formula, space group, functional, remark, result
Li13Co8Ni8H15, No. 139, r2SCAN, -, cell volume 765.6 Å³; number of atoms in the cell 88
Nb5Re2, No. 166, PBEsol, -, cell volume (hexagonal axes) 347.0 Å³; number of formula units Z 3
nickel ultraphosphate, No. 14, r2SCAN+U+rVV10, -, cell volume (Z = 4) 805.8 Å³
SrLa2SnF4, R-3m, r2SCAN, -, "cell volume (hexagonal axes, 24 atoms) 511.7 Å³; volume per atom 21.32 Å³"
GdZn2Al2, No. 139, PET-OMat-S (machine-learned potential), -, cell volume (10 atoms) 188.0 Å³
LiMgAs, No. 216, r2SCAN+rVV10, -, cell volume 232.4 Å³; number of formula units Z 4
W6PtAg, No. 200, r2SCAN+rVV10, -, cell volume 124.6 Å³; number of atoms in the cell 8
Cs2NaAlBr3F3, No. 42, r2SCAN+D3(BJ), -, cell volume 1070 Å³; number of formula units Z 4; volume per atom 26.76 Å³
SrAuAs, No. 187, HSE06, -, cell volume 75.27 Å³; number of formula units Z 1; volume per atom 25.09 Å³
BeZn2Se3, No. 44, PET-MAD-S 1.6 (machine-learned potential), -, cell volume (Z = 2) 248.7 Å³
Ca5Bi2O2, No. 123, PBEsol, -, cell volume (Z = 1) 211.5 Å³
Li3GaH6, No. 14, r2SCAN, -, cell volume 165.4 Å³; number of formula units Z 2
Ti2RhPt, No. 123, MACE-MPA-0 (machine-learned potential), -, cell volume 61.29 Å³; number of atoms in the cell 4
CaAgP, No. 189, PET-MAD-S 1.6 (machine-learned potential), -, cell volume (Z = 3) 179.6 Å³
Ba2PbTiO6, No. 225, r2SCAN, -, cell volume (Z = 4) 565.2 Å³
Fe3Cu5, No. 10, PBEsol, doubtful, cell volume (8 atoms) 91.00 Å³
Ag2BeSnSe4, I-4, r2SCAN, -, cell volume 392.0 Å³; number of atoms in the cell 16
HgZn4Te5, No. 160, r2SCAN, -, cell volume (hexagonal axes) 896.3 Å³; number of formula units Z 3; volume per atom 29.88 Å³
Ga2Al4P3Sb3, No. 115, MACE-MPA-0 (machine-learned potential), -, cell volume (12 atoms) 297.6 Å³
Ca4GaGe, No. 123, r2SCAN, -, cell volume (6 atoms) 190.6 Å³
Cs2KAgF6, No. 139, r2SCAN+rVV10, -, cell volume 386.6 Å³; number of formula units Z 2
CsSmGeSe4, No. 19, HSE06+D3, -, cell volume 830.5 Å³; number of formula units Z 4
Au2InBSe4, No. 82, SCAN+rVV10, -, cell volume 359.2 Å³; number of atoms in the cell 16
NbRh2Al, No. 225, r2SCAN, -, cell volume 238.6 Å³; number of atoms in the cell 16; volume per atom 14.91 Å³
LiAg23S8F8, No. 1, r2SCAN, -, cell volume 710.0 Å³; number of atoms in the cell 40
Au2InSn, No. 123, TM, -, cell volume 81.86 Å³; number of formula units Z 1
W2Ru3Ni, No. 8, PBEsol, -, cell volume 165.3 Å³; number of atoms in the cell 12; volume per atom 13.78 Å³
Cu3VSeS3, R3m, PBEsol, -, cell volume (hexagonal axes) 461.2 Å³; number of atoms in the cell 24
MoReS2Te2, Imm2, r2SCAN, -, cell volume 532.3 Å³; number of formula units Z 4
Ni5CuSi4, No. 123, MACE-MPA-0 (machine-learned potential), -, cell volume 111.7 Å³; number of formula units Z 1
Y2ScAlO6, P4/mmm, PBE, -, cell volume (Z = 1) 116.4 Å³
mercuric sulfide, No. 5, SCAN+rVV10, -, cell volume 294.3 Å³; number of atoms in the cell 12